{"formula": "half-Heusler LiZnSb", "xc": "r²SCAN, quasi-harmonic to first order, at constant pressure", "heat capacity at constant pressure at room temperature (r2SCAN) [J/(mol K)]": 71.4}